compound & symmetry & case & functional & mean transverse normal strain [%] \\
\hline
In$_{8}$IrLa$_{2}$ & P4/mmm, #123 & under uniaxial strain of +2% in the [110] direction & r2SCAN & -0.552 \\
PtZr3S6Se2 & R-3m & +1.6% uniaxial strain along [0001] & HSE06 & -0.307 \\
Te$_{3}$As$_{4}$ & R-3m, #166 & under uniaxial strain of +1.5% in the [0001] direction & r2SCAN+D3(BJ) & -0.268 \\
ordered In$_{2.5}$Ga$_{0.5}$Te$_{4}$ & I-4, #82 & under uniaxial strain of +1.5% in the [001] direction & r2SCAN & -0.467 \\
V2SiO5 & I41/amd & -3% uniaxial strain along [001] & r2SCAN & 0.768 \\
MoNbS$_{3}$Se & P3m1, #156 & under uniaxial strain of -1.5% in the [11-20] direction & r2SCAN+D3(BJ) & 0.301 \\
tetragonal HfSrO$_{3}$ & - & under uniaxial strain of +1.5% in the [110] direction & HSE06 & -0.257 \\
La2Ni3ZnSb4 & P-4m2 & -1% uniaxial strain along [110] & PBEsol & 0.367 \\
Hf2RhAu3 & P4mm & -0.5% uniaxial strain along [110] & r2SCAN & 0.122 \\
Ge$_{2}$SiC & P-4m2, #115 & under uniaxial strain of +0.75% in the [110] direction & r2SCAN & -0.174 \\
Ni3Sn & P63/mmc & +1% uniaxial strain along [0001] & r2SCAN & -0.272 \\